Calculated properties

formula; symmetry; theory; result
KSrMoF6; P-31c; r²SCAN+U; "electric field gradient Vzz at F 7.00 ×10²¹ V/m²; F quadrupolar asymmetry parameter ηQ 0.20"
triclinic C16H16BClFeO3; P-1; r²SCAN+rVV10; "electric field gradient Vzz at Fe 9.29 ×10²¹ V/m²; Fe quadrupolar asymmetry parameter ηQ 0.62; electric field gradient Vzz at B 2.58 ×10²¹ V/m²; B quadrupolar asymmetry parameter ηQ 0.95; abs(CQ) for B 2.53 MHz; highest B NQR frequency 1.44 MHz"
C13H14ClN; P21; r²SCAN+rVV10; "electric field gradient Vzz at N 2.48 ×10²¹ V/m²; N quadrupolar asymmetry parameter ηQ 0.15; abs(CQ) for N 1.23 MHz; highest N NQR frequency 0.967 MHz; electric field gradient Vzz at Cl 2.14 ×10²¹ V/m²; Cl quadrupolar asymmetry parameter ηQ 0.88"
tetragonal Au4Cu4Pd5; I4/m; r2SCAN; "electric field gradient Vzz at Cu -0.69 ×10²¹ V/m²; Cu quadrupolar asymmetry parameter ηQ 0.99; abs(CQ) for Cu 3.65 MHz; highest Cu NQR frequency 2.10 MHz"
tetragonal Ga2Pt9Nb; P4/mmm; r2SCAN; "electric field gradient Vzz at Nb 1.21 ×10²¹ V/m²; Nb quadrupolar asymmetry parameter ηQ 0.00; abs(CQ) for Nb 9.39 MHz; highest Nb NQR frequency 1.57 MHz; electric field gradient Vzz at Ga 0.50 ×10²¹ V/m²; Ga quadrupolar asymmetry parameter ηQ 0.00"
MoAl; P4/nmm; r2SCAN; "electric field gradient Vzz at Mo -0.49 ×10²¹ V/m²; Mo quadrupolar asymmetry parameter ηQ 0.00; abs(CQ) for Mo 0.263 MHz; highest Mo NQR frequency 0.079 MHz; electric field gradient Vzz at Al -1.83 ×10²¹ V/m²; Al quadrupolar asymmetry parameter ηQ 0.00"
orthorhombic GaZn2NiLa; Imm2; r2SCAN; "electric field gradient Vzz at La 8.14 ×10²¹ V/m²; La quadrupolar asymmetry parameter ηQ 0.18; abs(CQ) for La 40.6 MHz; highest La NQR frequency 8.66 MHz; electric field gradient Vzz at Ni 0.93 ×10²¹ V/m²; Ni quadrupolar asymmetry parameter ηQ 0.97"
orthorhombic NiMoP2; Pnma; r2SCAN; "electric field gradient Vzz at Mo 4.50 ×10²¹ V/m²; Mo quadrupolar asymmetry parameter ηQ 0.73; abs(CQ) for Mo 2.39 MHz; highest Mo NQR frequency 0.661 MHz; electric field gradient Vzz at Ni -3.14 ×10²¹ V/m²; Ni quadrupolar asymmetry parameter ηQ 0.57"